{"formula": "Ca₂MgMnSe₄", "sg": "#10", "xc": "r²SCAN", "elastic tensor component C11 [GPa]": 108, "elastic tensor component C12 [GPa]": 35.9, "elastic tensor component C13 [GPa]": 35.6, "elastic tensor component C22 [GPa]": 106, "elastic tensor component C23 [GPa]": 37.6, "elastic tensor component C33 [GPa]": 106}
{"formula": "CsZnO", "sg": "#71", "xc": "HSE", "computed Eg [eV]": 1.85}
{"formula": "InGaAl₂N₄", "sg": "#111", "xc": "PET-OMat-S+D3(BJ) (machine-learned potential)", "average volume per atom [A^3/atom]": 11.9}
{"formula": "Cd4TeS3", "sg": "R3m", "case": "holes", "xc": "HSE06+SOC", "thermoelectric power at 300 K and a carrier density of 1e+18 cm⁻³ [μV/K]": 408, "thermoelectric power at 300 K and a carrier density of 1e+19 cm⁻³ [μV/K]": 211, "thermoelectric power at 300 K and a carrier density of 1e+20 cm⁻³ [μV/K]": 46}
{"formula": "Cs₃IrH₆", "sg": "#225", "xc": "HSE", "computed Eg [eV]": 4.17}
{"formula": "K₂SiF₆(111) covered by B₁₃C₂(0001)", "xc": "r2SCAN+rVV10", "shortest nearest-neighbour distance across the interface [Å]": 2.84, "interfacial dipole energy [eV]": 0.36}
{"formula": "Sb₂S₃(100) covered by Mo₃Ge(100)", "xc": "r2SCAN+rVV10", "shortest nearest-neighbour distance across the interface [Å]": 2.35, "interfacial dipole energy [eV]": -0.632}
{"formula": "Nb₅Ir", "sg": "#65", "xc": "r²SCAN", "density of states N(E) averaged over approximately EF ± 0.2 eV [states/eV per atom]": 0.555}
{"formula": "Rb₂NaRhI₆", "sg": "#164", "xc": "PET-MAD-S 1.6 (machine-learned potential)", "formation energy from the elements [eV per atom]": -1.24}
{"formula": "wolframite indium tantalate", "case": "Ta vacancy, defect formation energy minimized over growth conditions", "xc": "r2SCAN with HSE06 band edges", "remark": "further charges may be stable", "E_form at the VBM (q = -3) [eV]": 15.54, "E_form at the VBM (q = -4) [eV]": 18.10, "E_form at the VBM (q = -5) [eV]": 21.13}
{"formula": "B2 IrAl", "sg": "Pm-3m", "case": "(111) surface, ending in Al over Ir", "xc": "r²SCAN", "work function [eV]": 4.77}
{"formula": "Cd₅(AsO₄)₃Cl", "sg": "#176", "xc": "r²SCAN", "shear modulus G [GPa]": 31.4, "tensile modulus [GPa]": 84.7, "transverse contraction ratio": 0.35, "volumetric mass density [g cm⁻³]": 5.84, "bulk modulus of elasticity [GPa]": 92.6, "universal anisotropic index": 0.24}
{"formula": "CaCu2Si", "sg": "P21/c", "xc": "r²SCAN", "shear modulus G [GPa]": 42, "tensile modulus [GPa]": 108}
{"formula": "VRuRhAl", "sg": "#216", "xc": "r²SCAN", "V 3d partial density of states at the Fermi level per eV per V atom": 2.44, "Ru 4d partial density of states at the Fermi level per eV per Ru atom": 0.39, "Rh 4d partial density of states at the Fermi level per eV per Rh atom": 0.73, "Al 3p partial density of states at the Fermi level per eV per Al atom": 0.041}
{"formula": "leiteite (zinc metaarsenite)", "case": "Ge-on-As substitution, 4e Wyckoff site, (x, y, z) = (0.01, 0.73, 0.09)", "xc": "r2SCAN+rVV10 with HSE06 band edges", "(+/0) level relative to the valence band maximum [eV]": 2.03, "(+/0) level's depth below the conduction band minimum [eV]": 2.82, "(0/-) level relative to the valence band maximum [eV]": 2.04, "(0/-) level's depth below the conduction band minimum [eV]": 2.80}
{"formula": "KTl₃Co₂Cl₈", "sg": "#164", "xc": "r2SCAN+U+rVV10", "average Bader volume per K atom [Å3]": 19.0, "average Bader volume per Tl atom [Å3]": 35.8, "average Bader volume per Co atom [Å3]": 12.5, "average Bader volume per Cl atom [Å3]": 32.9}
{"formula": "vanadyl arsenate (VO(AsO₄))", "sg": "#9", "xc": "r²SCAN", "E_above_hull [meV per atom]": 0.0, "cohesive energy [eV per atom]": 4.97, "volumetric mass density [g cm⁻³]": 3.91}
{"formula": "TiSn9O20", "sg": "C2/m", "case": "interstitial Ti", "xc": "r2SCAN with HSE06 band edges", "remark": "further charges may be stable", "(4+/3+) level relative to the valence band maximum [eV]": 2.36}
{"formula": "Li7TaO6", "sg": "R3", "case": "Ni on Li's site, site 9b at 0.02 0.73 0.56, in the growth that favours it most", "xc": "r2SCAN with HSE06 band edges", "defect formation energy at mid-gap [eV]": 1.53}
{"formula": "C₂₀H₁₉NO₄S", "sg": "#1", "xc": "r2SCAN+rVV10", "number of electrons in occupied 2p states per C atom": 2.7, "centroid of the occupied C 2p PDOS (E_VBM = 0) [eV]": -5.26, "number of electrons in occupied 1s states per H atom": 0.7, "centroid of the occupied H 1s PDOS (E_VBM = 0) [eV]": -5.90, "number of electrons in occupied 2p states per O atom": 4.5, "centroid of the occupied O 2p PDOS (E_VBM = 0) [eV]": -4.29}
{"formula": "C30H22Br8Cd2N4O12", "sg": "P-1", "xc": "r2SCAN+rVV10", "formation energy from the elements [eV per atom]": -0.34}
{"formula": "Cu3AsS4", "sg": "Pmn21", "xc": "r2SCAN+rVV10", "total magnetic moment per atom [μ_B/atom]": 0.00}
{"formula": "barium magnesium fluoride (BaMgF₄)", "sg": "#36", "xc": "optB86b-vdW", "formation energy from the elements [eV per atom]": -3.88}
{"formula": "PdCu₂Au", "sg": "#59", "xc": "r²SCAN", "CIELAB lightness L*": 83, "CIELAB red-green coordinate a*": 0.00, "b*": 6, "C* (CIELAB color)": 6}